First-principles data

- tetragonal Hg2SnGeP4 in I-4: PBE0-1/3 cell volume 376.2 Å³, number of formula units Z 2